DFT results

crystal, space group, theory, result
Ag2HgSI2, "Cmc21, no. 36", r2SCAN+rVV10 shifted to the HSE06 gap, "calculated excess of the optical onset over the energy gap 0.11 eV; absorption threshold for vertical transitions at α = 10 μm⁻¹ 3.48 eV; direct absorption coefficient at 589 nm 0.00 per μm; ideal solar cell efficiency η (thickness L = 0.5 μm, direct absorption) 12.0 %"
KCu3Se2, C2/m, r2SCAN shifted to the HSE06 gap, "calculated excess of the optical onset over the energy gap 0.10 eV; absorption threshold for vertical transitions at α = 10 μm⁻¹ 2.05 eV; direct absorption coefficient at 589 nm 11 per μm; ideal solar cell efficiency η (thickness L = 0.5 μm, direct absorption) 27.5 %"
ordered Ge0.5Si0.5, "C2/m, no. 12", r2SCAN shifted to the HSE06 gap, "calculated excess of the optical onset over the energy gap 0.43 eV; absorption threshold for vertical transitions at α = 10 μm⁻¹ 2.33 eV; direct absorption coefficient at 589 nm 3.6 per μm; ideal solar cell efficiency η (thickness L = 0.5 μm, direct absorption) 20.3 %"
Mg2HfZrN4, P2/m, r2SCAN shifted to the HSE06 gap, "calculated excess of the optical onset over the energy gap 1.09 eV; absorption threshold for vertical transitions at α = 10 μm⁻¹ 3.27 eV; direct absorption coefficient at 589 nm 0.00 per μm; ideal solar cell efficiency η (thickness L = 0.5 μm, direct absorption) 2.4 %"
BaLaAgS3, Pnma, r2SCAN+rVV10 shifted to the HSE06 gap, "calculated excess of the optical onset over the energy gap 0.20 eV; absorption threshold for vertical transitions at α = 10 μm⁻¹ 3.42 eV; direct absorption coefficient at 589 nm 0.00 per μm; ideal solar cell efficiency η (thickness L = 0.5 μm, direct absorption) 9.7 %"
RbCeMgTe3, "Cmcm, no. 63", r2SCAN+rVV10 shifted to the HSE06 gap, "calculated excess of the optical onset over the energy gap 0.78 eV; absorption threshold for vertical transitions at α = 10 μm⁻¹ 4.07 eV; direct absorption coefficient at 589 nm 0.00 per μm; ideal solar cell efficiency η (thickness L = 0.5 μm, direct absorption) 1.8 %"
SrZn2P2, "P-3m1, no. 164", r2SCAN shifted to the HSE06 gap, "calculated excess of the optical onset over the energy gap 1.01 eV; absorption threshold for vertical transitions at α = 10 μm⁻¹ 2.93 eV; direct absorption coefficient at 589 nm 0.34 per μm; ideal solar cell efficiency η (thickness L = 0.5 μm, direct absorption) 9.9 %"
RaIrCl6, "C2/c, no. 15", r2SCAN+rVV10 shifted to the HSE06 gap, "calculated excess of the optical onset over the energy gap 0.02 eV; absorption threshold for vertical transitions at α = 10 μm⁻¹ 1.39 eV; direct absorption coefficient at 589 nm 20 per μm; ideal solar cell efficiency η (thickness L = 0.5 μm, direct absorption) 30.1 %"
lisiguangite (BiCuPtS3), -, r2SCAN shifted to the HSE06 gap, "calculated excess of the optical onset over the energy gap 0.14 eV; absorption threshold for vertical transitions at α = 10 μm⁻¹ 1.64 eV; direct absorption coefficient at 589 nm 36 per μm; ideal solar cell efficiency η (thickness L = 0.5 μm, direct absorption) 29.0 %"
Cs3PtO2, "Pnnm, no. 58", r2SCAN+rVV10 shifted to the HSE06 gap, "calculated excess of the optical onset over the energy gap 0.11 eV; absorption threshold for vertical transitions at α = 10 μm⁻¹ 1.71 eV; direct absorption coefficient at 589 nm 0.13 per μm; ideal solar cell efficiency η (thickness L = 0.5 μm, direct absorption) 14.5 %"
HfS, "I41md, no. 109", r2SCAN shifted to the HSE06 gap, "calculated excess of the optical onset over the energy gap 0.12 eV; absorption threshold for vertical transitions at α = 10 μm⁻¹ 1.11 eV; direct absorption coefficient at 589 nm 66 per μm; ideal solar cell efficiency η (thickness L = 0.5 μm, direct absorption) 5.8 %"
Li3YTe3, "R-3, no. 148", r2SCAN+rVV10 shifted to the HSE06 gap, "calculated excess of the optical onset over the energy gap 0.47 eV; absorption threshold for vertical transitions at α = 10 μm⁻¹ 3.21 eV; direct absorption coefficient at 589 nm 0.00 per μm; ideal solar cell efficiency η (thickness L = 0.5 μm, direct absorption) 3.9 %"
Mg30CoNbO32, P4/mmm, r2SCAN+U shifted to the HSE06 gap, "calculated excess of the optical onset over the energy gap 0.10 eV; absorption threshold for vertical transitions at α = 10 μm⁻¹ 6.49 eV; direct absorption coefficient at 589 nm 0.00 per μm; ideal solar cell efficiency η (thickness L = 0.5 μm, direct absorption) 4.6 %"
AgIn2F7, "R-3m, no. 166", r2SCAN shifted to the HSE06 gap, "calculated excess of the optical onset over the energy gap 1.02 eV; absorption threshold for vertical transitions at α = 10 μm⁻¹ 6.39 eV; direct absorption coefficient at 589 nm 0.00 per μm; ideal solar cell efficiency η (thickness L = 0.5 μm, direct absorption) 2.4 %"
Cs2U3ReO12, R-3m, r2SCAN+U shifted to the HSE06 gap, "calculated excess of the optical onset over the energy gap 1.19 eV; absorption threshold for vertical transitions at α = 10 μm⁻¹ 4.08 eV; direct absorption coefficient at 589 nm 0.00 per μm; ideal solar cell efficiency η (thickness L = 0.5 μm, direct absorption) 2.1 %"
ordered Ba0.5Sr0.5CuSeF, "P4mm, no. 99", r2SCAN shifted to the HSE06 gap, "calculated excess of the optical onset over the energy gap 0.05 eV; absorption threshold for vertical transitions at α = 10 μm⁻¹ 3.49 eV; direct absorption coefficient at 589 nm 0.00 per μm; ideal solar cell efficiency η (thickness L = 0.5 μm, direct absorption) 10.7 %"
KY2MnO5, "Immm, no. 71", r2SCAN+U shifted to the HSE06 gap, "calculated excess of the optical onset over the energy gap 0.34 eV; absorption threshold for vertical transitions at α = 10 μm⁻¹ 4.29 eV; direct absorption coefficient at 589 nm 0.00 per μm; ideal solar cell efficiency η (thickness L = 0.5 μm, direct absorption) 6.8 %"
K2AgAsCl6, "R-3, no. 148", r2SCAN+rVV10 shifted to the HSE06 gap, "calculated excess of the optical onset over the energy gap 0.92 eV; absorption threshold for vertical transitions at α = 10 μm⁻¹ 3.39 eV; direct absorption coefficient at 589 nm 0.00 per μm; ideal solar cell efficiency η (thickness L = 0.5 μm, direct absorption) 1.3 %"
LaTiO2N, "I212121, no. 24", r2SCAN shifted to the HSE06 gap, "calculated excess of the optical onset over the energy gap 0.03 eV; absorption threshold for vertical transitions at α = 10 μm⁻¹ 2.94 eV; direct absorption coefficient at 589 nm 0.00 per μm; ideal solar cell efficiency η (thickness L = 0.5 μm, direct absorption) 15.9 %"
USb2O6, "C2/m, no. 12", r2SCAN+rVV10 shifted to the HSE06 gap, "calculated excess of the optical onset over the energy gap 0.55 eV; absorption threshold for vertical transitions at α = 10 μm⁻¹ 3.52 eV; direct absorption coefficient at 589 nm 0.00 per μm; ideal solar cell efficiency η (thickness L = 0.5 μm, direct absorption) 3.5 %"
K2USn2S6, C2/m, r2SCAN+rVV10 shifted to the HSE06 gap, "calculated excess of the optical onset over the energy gap 0.49 eV; absorption threshold for vertical transitions at α = 10 μm⁻¹ 2.05 eV; ideal solar cell efficiency η (thickness L = 0.5 μm, direct absorption) 18.8 %"
Rb2Fe2Cl7, "C2/m, no. 12", r2SCAN+U+rVV10 shifted to the HSE06 gap, calculated excess of the optical onset over the energy gap 0.00 eV
CuBeAsO4, I-4, r2SCAN shifted to the HSE06 gap, "calculated excess of the optical onset over the energy gap 0.60 eV; absorption threshold for vertical transitions at α = 10 μm⁻¹ 4.39 eV; direct absorption coefficient at 589 nm 0.00 per μm; ideal solar cell efficiency η (thickness L = 0.5 μm, direct absorption) 6.4 %"
NbHBr6, P-1, r2SCAN+rVV10 shifted to the HSE06 gap, "calculated excess of the optical onset over the energy gap 0.16 eV; absorption threshold for vertical transitions at α = 10 μm⁻¹ 2.59 eV; direct absorption coefficient at 589 nm 0.00 per μm; ideal solar cell efficiency η (thickness L = 0.5 μm, direct absorption) 14.9 %"
C11H11ClO3, "P21, no. 4", r2SCAN+rVV10 shifted to the HSE06 gap, calculated excess of the optical onset over the energy gap 0.07 eV; absorption threshold for vertical transitions at α = 10 μm⁻¹ 3.15 eV; direct absorption coefficient at 589 nm 0.00 per μm
Ba2NbMoN5, "Cmc21, no. 36", r2SCAN shifted to the HSE06 gap, "calculated excess of the optical onset over the energy gap 0.26 eV; absorption threshold for vertical transitions at α = 10 μm⁻¹ 3.29 eV; direct absorption coefficient at 589 nm 0.00 per μm; ideal solar cell efficiency η (thickness L = 0.5 μm, direct absorption) 7.4 %"
ScPSe4, "C2/m, no. 12", r2SCAN+rVV10 shifted to the HSE06 gap, "calculated excess of the optical onset over the energy gap 0.46 eV; absorption threshold for vertical transitions at α = 10 μm⁻¹ 2.28 eV; direct absorption coefficient at 589 nm 4.0 per μm; ideal solar cell efficiency η (thickness L = 0.5 μm, direct absorption) 19.9 %"
Cs2CaGeI6, "P4/mmm, no. 123", r2SCAN+rVV10 shifted to the HSE06 gap, "calculated excess of the optical onset over the energy gap 0.03 eV; absorption threshold for vertical transitions at α = 10 μm⁻¹ 2.12 eV; direct absorption coefficient at 589 nm 9.8 per μm; ideal solar cell efficiency η (thickness L = 0.5 μm, direct absorption) 29.5 %"
TlV4O10, "P-1, no. 2", r2SCAN+U shifted to the HSE06 gap, "calculated excess of the optical onset over the energy gap 0.09 eV; absorption threshold for vertical transitions at α = 10 μm⁻¹ 1.79 eV; direct absorption coefficient at 589 nm 0.00 per μm; ideal solar cell efficiency η (thickness L = 0.5 μm, direct absorption) 16.8 %"
CrSbSe3, "P21/m, no. 11", r2SCAN+rVV10 shifted to the HSE06 gap, "calculated excess of the optical onset over the energy gap 0.27 eV; absorption threshold for vertical transitions at α = 10 μm⁻¹ 1.05 eV; direct absorption coefficient at 589 nm 28 per μm; ideal solar cell efficiency η (thickness L = 0.5 μm, direct absorption) 9.4 %"
Cs6O2Te, "P31m, no. 157", r2SCAN+rVV10 shifted to the HSE06 gap, "calculated excess of the optical onset over the energy gap 0.53 eV; absorption threshold for vertical transitions at α = 10 μm⁻¹ 3.56 eV; direct absorption coefficient at 589 nm 0.00 per μm; ideal solar cell efficiency η (thickness L = 0.5 μm, direct absorption) 4.6 %"
Rb3Ac3NpSe8, R-3m, r2SCAN+rVV10 shifted to the HSE06 gap, "calculated excess of the optical onset over the energy gap 0.16 eV; absorption threshold for vertical transitions at α = 10 μm⁻¹ 4.01 eV; direct absorption coefficient at 589 nm 0.00 per μm; ideal solar cell efficiency η (thickness L = 0.5 μm, direct absorption) 6.7 %"